DFT results

Q: What does GGA-PBEsol give for ordered Sn0.25Si0.75 (Fmm2, no. 42)?
A: The unit cell volume is 392.0 Å³ and the number of atoms in the cell is 16.

Q: What does LDA give for InAlPAs (P3m1)?
A: The unit cell volume is 93.92 Å³, the number of formula units Z is 1 and the volume per atom is 23.48 Å³.

Task: estimate the r2SCAN+U result for platinum titanium vanadium oxide (PtTi16V7O40) (P-1, no. 2).
Answer: unit cell volume (64 atoms) 691.2 Å³

Q: What does r²SCAN give for intermetallic YNi2In (P63/mmc, no. 194)?
A: The unit cell volume (Z = 2) is 140.9 Å³.

Q: What does vdW-DF2 give for ordered AgInS0.5Te1.5 (C2, no. 5)?
A: The unit cell volume is 566.5 Å³ and the number of atoms in the cell is 16.

Q: What does r2SCAN+SOC give for intermetallic TiMo3 (Fm-3m, no. 225)?
A: The unit cell volume (Z = 4) is 248.9 Å³.

Q: What does r²SCAN give for dysprosium yttrium vanadium oxide (DyY3V4O16) (C222, no. 21)?
A: The unit cell volume is 637.9 Å³ and the number of formula units Z is 2.

Q: What does PET-OMat-S (machine-learned potential) give for intermetallic LaCdGa2Al (I-4m2, no. 119)?
A: The unit cell volume (Z = 2) is 218.8 Å³ and the volume per atom is 21.88 Å³.

Q: What does r2SCAN+U give for RbMo2F6 (I-4m2)?
A: The unit cell volume (Z = 2) is 332.3 Å³.

Q: What does RPBE give for scandium chloride (R-3, no. 148)?
A: The unit cell volume (hexagonal axes, 24 atoms) is 825.4 Å³.

Task: estimate the r2SCAN+rVV10 result for yttrium scandium oxide (YSc4O) (Cmcm, no. 63).
Answer: unit cell volume 498.5 Å³ and number of atoms in the cell 24

Task: estimate the r2SCAN+rVV10 result for NbS2 (R-3m).
Answer: unit cell volume (hexagonal axes) 179.4 Å³ and number of atoms in the cell 9

Task: estimate the r2SCAN+SOC result for tantalum zirconium vanadium nitride (Ta3ZrVN5) (P3m1, no. 156).
Answer: unit cell volume (10 atoms) 106.2 Å³

Task: estimate the r²SCAN result for intermetallic SrPd6Bi (P4/mmm, no. 123).
Answer: unit cell volume 286.2 Å³ and number of atoms in the cell 16

Task: estimate the GGA-PBEsol result for NaTlSSe (I212121).
Answer: unit cell volume (16 atoms) 471.4 Å³ and volume per atom 29.46 Å³

Q: What does r²SCAN give for calcium rhodium gallium boride (CaRh2Ga2B) (P4/mmm, no. 123)?
A: The unit cell volume is 96.00 Å³ and the number of atoms in the cell is 6.